Calculated properties

## monoclinic CuHgH2F6 (space group P21/c)
r2SCAN meta-GGA results
sizes of spin moments (with spin-orbit coupling, Cu): 0.77 μB

## monoclinic LiAc2NpS6 (space group P21/c)
r2SCAN meta-GGA results
sizes of spin moments (with spin-orbit coupling, Np): 2.13 μB

## hexagonal Hf3V2Ge3 (space group P63/mcm)
r2SCAN meta-GGA results
sizes of spin moments (with spin-orbit coupling, V): 1.33 μB

## NbVIr2 (space group P4/mmm)
r2SCAN meta-GGA results
sizes of spin moments (with spin-orbit coupling, V): 0.83 μB